DFT results

DFT-r2SCAN run on orthorhombic BeLi2SiTe4 (space group #40) (remark: doubtful: it relaxed to a cell whose proportions differ from the given one's by over 8%) finished: volume of the unit cell = 933.6 Å³, number of atoms in the cell = 32